Computed values

Compound & Space group & Functional & ξ$_0$ (clean limit) [nm] & λ⟨ω²⟩ [meV²] & Clean-limit London penetration depth [nm] & ω$_{ln}$ [meV] \\
\hline
Ac$_3$Ir & C2/m, no. 12 & DFT-PBEsol & 263 & 28 & 99 & 5.3 \\